Computed values

Calculations on ordered Sn₀.₂Ge₀.₈ [I4₁/a, #88] with SevenNet-l3i5 (machine-learned potential) yield a unit-cell volume (20 atoms) of 517.6 Å³.
With GGA-PBE, we obtain for cubic InN a volume of the conventional unit cell (Z = 4) of 128.9 Å³.
Calculations on tetragonal ADA (NH₆AsO₄) with HSE yield a unit-cell volume of 465.6 Å³ and a number of formula units Z of 4.
With r²SCAN, we obtain for zinc-blende ZnSe [F-43m] a conventional cell volume (8 atoms) of 180.4 Å³.
Calculations on Cu3Au-type PdAu₃ with GGA-PBE yield a conventional cell volume (4 atoms) of 68.89 Å³.
With r²SCAN, we obtain for BaMgCdAs₂ [P3m1, #156] a cell volume (5 atoms) of 136.6 Å³ and a volume per atom of 27.32 Å³.
With GGA-PBEsol, we obtain for Al₄GeO₄ [Cmc2₁, #36] a unit cell volume (Z = 4) of 563.3 Å³.
With r²SCAN, we obtain for Zr₅Cr [P4/mmm, #123] a conventional cell volume of 132.6 Å³, a number of formula units Z of 1 and a volume per atom of 22.10 Å³.